Task: estimate the r2SCAN+rVV10 result for KHf6N8 [P-3m1].
Answer: area-weighted mean surface energy from the Wulff construction 0.93 J m-2, fraction of the Wulff shape covered by the predominant {hkl} family 63 %, equilibrium crystal shape (ECS) flatness 3.88, elongation of the Wulff shape 1, particle sphericity from the Wulff construction 0.68 and 5 nm particle formation energy -1.633 eV/atom

Q: What does r²SCAN give for NaLiSr4Co16Al12Si4 [P4/mmm]?
A: The area-weighted mean surface energy from the Wulff construction is 0.65 J m-2, the fraction of the Wulff shape covered by the predominant {hkl} family is 72 %, the equilibrium crystal shape (ECS) flatness is 5.52, the elongation of the Wulff shape is 1 and the 5 nm particle formation energy is -0.311 eV/atom.

Q: What does r²SCAN give for TiGeSi [Cmcm]?
A: The area-weighted mean surface energy from the Wulff construction is 1.242 J m-2, the fraction of the Wulff shape covered by the predominant {hkl} family is 27 %, the equilibrium crystal shape (ECS) flatness is 1.15, the elongation of the Wulff shape is 1.05, the particle sphericity from the Wulff construction is 0.95 and the 5 nm particle formation energy is -0.299 eV/atom.

Q: What does r²SCAN give for NaCu5 [P6/mmm]?
A: The area-weighted mean surface energy from the Wulff construction is 1.26 J m-2, the fraction of the Wulff shape covered by the predominant {hkl} family is 29 %, the equilibrium crystal shape (ECS) flatness is 1, the elongation of the Wulff shape is 1.19, the particle sphericity from the Wulff construction is 0.96 and the 5 nm particle formation energy is 0.232 eV/atom.

Task: estimate the r2SCAN+rVV10 result for Sc5AsSe4 [I4/m].
Answer: area-weighted mean surface energy from the Wulff construction 0.733 J m-2, equilibrium crystal shape (ECS) flatness 1.01, elongation of the Wulff shape 1, particle sphericity from the Wulff construction 0.82 and 5 nm particle formation energy -1.687 eV/atom

Task: estimate the r2SCAN+rVV10 result for Li2BeC6H3 [P-3c1] (face: (0 0 1)) (remark: with most of the surface rearranged).
Answer: area-weighted mean surface energy from the Wulff construction 0.49 J m-2, fraction of the Wulff shape covered by the predominant {hkl} family 57 %, equilibrium crystal shape (ECS) flatness 2.11, elongation of the Wulff shape 1, 5 nm particle formation energy -0.029 eV/atom and proportion of the equilibrium crystal habit covered by {0001} faces 43 %

Task: estimate the r²SCAN result for Y5Sb4S [C2/m].
Answer: area-weighted mean surface energy from the Wulff construction 0.562 J m-2, equilibrium crystal shape (ECS) flatness 1, elongation of the Wulff shape 1.05, particle sphericity from the Wulff construction 0.81 and 5 nm particle formation energy -1.403 eV/atom

Task: estimate the r2SCAN+rVV10 result for NaNb4In [P4/nmm].
Answer: area-weighted mean surface energy from the Wulff construction 0.71 J m-2, fraction of the Wulff shape covered by the predominant {hkl} family 71 %, equilibrium crystal shape (ECS) flatness 4.67, elongation of the Wulff shape 1, particle sphericity from the Wulff construction 0.63 and 5 nm particle formation energy 0.157 eV/atom